Simulation summary

compound & symmetry & case & method & median speed of heat-carrying phonons along the lowest-κ direction [km s⁻¹] & median τ of heat-carrying phonons along the direction of lowest κ [ps] \\
\hline
trigonal BaSiTeO6 & #163 & at 300 kelvin & DFT-r2SCAN & 2.3 & 17 \\